compound & space group & case & theory & remark & result & lab value \\
\hline
SrTa2F11 & Ibam & - & r2SCAN & - & sizes of spin moments (with spin-orbit coupling, Ta) 0.19 μB; net spin moment (with spin-orbit coupling) 0.96 μB per formula unit & - \\
Sr2Pd3Sn4 & Fmmm & - & r2SCAN & - & states at the Fermi level 0.49 per eV per atom & - \\
ZrSe3 & Cmcm & (110)-oriented surface, outermost layer Se, subsurface Zr & r²SCAN+rVV10 & - & surface energy 0.40 J/m² & - \\
Ti2PSe2 & - & isolated sheet, two monolayers in the same orientation, selenium above titanium & PBEsol+DMFT & - & largest lasting moment of a d shell in the paramagnet 0.090 μB; largest instantaneous moment of a d shell 1.547 μB; mass enhancement of the quasiparticles 1.128 & - \\
Sn(IO3)4 & P-1 & - & r²SCAN+rVV10 & - & gap slope with pressure 8.1 meV/GPa; calculated gap slope with log volume -0.33 eV; calculated least direct gap slope with log volume -1.17 eV; hydrostatic bulk modulus 40.7 GPa & - \\
CuYSn & P63mc & - & HSE06 & - & density of states within about 0.2 eV of the Fermi level 0.112 states/eV per atom & - \\
YCoC & P42/mmc & double counting: fixed, kelvin: 600 & r²SCAN+DMFT at 600 K with a fixed double counting & - & magnetic ions' share of the states at the poorer edge of the gap by DMFT, taken as 0 if there is no gap or a wide band sets it 0.00 % & - \\
SrNi2As2O8 & R-3 & N substituting for O (4-fold site), 1 in 32 & r2SCAN & - & net spin moment of the cell 17 μB; largest spin moment on one atom 1.690 μB & - \\
LuNi4B & P6/mmm & - & r2SCAN & - & absorption of a small sphere in water (400 to 700 nm) 16 μm²/μm³; absorption of a small sphere in water (700 to 1350 nm) 4.5 μm²/μm³ & - \\
Ga4P2AsSb & P3m1 & ε_[1-100] = +2%, uniaxial & PET-OMat-S (machine-learned potential) & without LO-TO splitting & highest zone-center phonon 340 cm⁻¹ & - \\
Y3CuO6 & P-1 & H interstitial & HSE06 & - & transition level above valence band (+1/0) 0.97 eV; transition level below conduction band (+1/0) 1.29 eV & - \\
NdIr2 & Fd-3m & - & r2SCAN & - & wavelength (dip in reflectance) 480 nm; reflectance (dip in reflectance) 56 % & - \\
CaLa3Pt2 & Pmc21 & - & r2SCAN & - & width of hyperbolic range 0.00 eV; mean interband ε2 from 800 to 2500 nm 37 & - \\
Sr3V(BO3)3 & R-3 & - & r²SCAN+U shifted to the HSE06 gap & - & onset of direct absorption at 1 per μm 5.01 eV; calculated onset above band gap 1.79 eV; onset of direct absorption at 10 per μm 7.05 eV; direct absorption at 589 nm 0.00 per μm; efficiency of an ideal solar cell 0.5 μm thick by direct absorption 0.2 % & - \\
AlSiP & R3m & hole carriers & HSE06+SOC & - & Seebeck coefficient at 300 K (doping 1e+18 per cm³) 489 μV/K; Seebeck coefficient at 300 K (doping 1e+19 per cm³) 298 μV/K; Seebeck coefficient at 300 K (doping 1e+20 per cm³) 132 μV/K; Seebeck coefficient at 300 K (doping 1e+21 per cm³) 30 μV/K & - \\
Ti2PtSe6 & C2/m & at p = 6 GPa & rVV10 & - & volume 20.6 Å³ per atom & - \\
1T-SnSe2 & P-3m1 & - & r²SCAN+D3(BJ) & - & lattice constant a 3.826 Å; lattice constant c 6.219 Å; density 5.828 g/cm³; mean distance to the nearest neighbour 2.712 Å; mean distance from Sn to its 6 nearest neighbours 2.712 Å & a = 3.81, c = 6.14 Å (single crystal), density = 6.01 g/cm³ (trigonal) \\
Ba4AgF10 & R-3m & - & PBEsol+U & - & strongest infrared line 184 cm-1; strongest infrared line's intensity 1213 km/mol; total infrared intensity 3378 km/mol; highest polar longitudinal frequency 448 cm-1 & - \\
CaLa2Ag6 & P6/mmm & - & r2SCAN & - & bulk modulus 54 GPa & - \\
AgCu & P4/mmm & (110)-oriented surface, 6.1 Å thick film & PBEsol & doubtful & density of states within about 0.2 eV of the Fermi level 0.270 states/eV per atom & - \\
K2VS2F & P-3m1 & - & r2SCAN & - & magnetic moment 0.33 μB per atom & - \\
CaIn2Se4 & Cccm & 600 K & r²SCAN+rVV10 & - & lattice thermal conductivity 0.68 W/(m K); isotopically pure lattice thermal conductivity 0.68 W/(m K); lattice thermal conductivity in 100 nm grains 0.61 W/(m K); lattice thermal diffusivity 0.45 mm²/s; isochoric heat capacity 1.50 MJ/(m³ K); heat capacity weighted anharmonic linewidth percent of frequency 7.7 & - \\
Ba2AgGa4Sn3 & P-4m2 & - & r2SCAN & - & electrons per atom (filled shells, Ga 4p) 2.3; band centre from the Fermi level (filled shells, Ga 4p) -3.26 eV; electrons per atom (filled shells, Sn 5s) 1.3; band centre from the Fermi level (filled shells, Sn 5s) -7.77 eV; electrons per atom (filled shells, Sn 5p) 2.9; band centre from the Fermi level (filled shells, Sn 5p) -3.34 eV & - \\
C5H8N2O2 & Pnma & - & r²SCAN+rVV10 & - & electron mass (along b) 7.3 m_e; electron mass (along c) 18 m_e; electron mass (along a) 21 m_e & - \\
Cu2Si & P4/nmm & - & PBEsol & - & lowest optical phonon at the zone centre (negative if imaginary) 89.79 cm⁻¹ & - \\
Na2Ca3Si3O10 & C2/c & - & r2SCAN & without LO-TO splitting & highest zone-center phonon 1027 cm⁻¹ & - \\
Mn2VSe6 & C2/m & - & r²SCAN+SOC & - & spin magnetisation 0.43 T & - \\
Ni2Zn2Ge & P-3m1 & - & r2SCAN & - & resistivity times mean free path, ρλ (along c) 12.37 10⁻¹⁶ Ω m² & - \\
monolayer WSi2N4 on W(111) & - & - & r²SCAN+rVV10 & - & unrelaxed work of separation 0.483 J/m²; spacing 2.89 Å; work function of the contact 4.34 eV; change of vacuum level on adding the sheet -1.03 eV & - \\
wurtzite ZnO & P63mc & Zn-site Sn paired with Zn-site Si & HSE06 & Si_Zn–Sn_Zn(+4) may not be converged; shallow levels aren't counted & highest stable charge 4 e & - \\
rock-salt HoBi & - & - & r²SCAN+rVV10 & metallic, and in good metals electrons carry most of the heat & bulk over shear modulus 1.59; longitudinal sound speed 3.36 km/s; transverse sound speed 1.96 km/s; mean sound speed 2.18 km/s; Debye temperature 208 K; minimum lattice thermal conductivity 0.42 W/(m K) & - \\
MgAgSb & I-4c2 & Ag-site Cd (9-fold site), 1 out of 8 & r2SCAN & - & change in volume per atom 1.974 % & - \\